DFT results

r2SCAN+U gives monoclinic MnSb₂O₆Se (C2/c, No. 15) (remark: has imaginary modes) a most imaginary phonon frequency of -134 cm-1, a highest phonon frequency of 796 cm-1 and a highest longitudinal phonon frequency at gamma of 795 cm-1.
r2SCAN with HSE06 band edges gives a Bi-on-Ge antisite in orthorhombic Bi₂GeO₅ (Cmc2₁, No. 36) a zero phonon line (electron capture at charge 0) of 2.51 eV, a relaxation energy (electron capture at charge 0) of 1.17 eV, a mean phonon energy (electron capture at charge 0) of 42 meV, a classical barrier to nonradiative capture (electron capture at charge 0) of 0.38 eV, an emission peak if radiative (electron capture at charge 0) of 1.33 eV and an emission width at 300 K (electron capture at charge 0) of 0.64 eV.